DFT results

| Crystal | Symmetry | Method | Electronic heat capacity coefficient [mJ/(mol K²)] |
|---|---|---|---|
| CsNaLaRuO6 | F-43m | PBEsol+DMFT | 23.22 |